Simulation summary

MgZnPdF$_6$ (P$\bar{3}$1c) by r2SCAN => Θ$_{CW}$ -26 K
Sr$_3$Fe$_3$N$_5$ (P$\bar{1}$) by r2SCAN => Θ$_{CW}$ -2700 K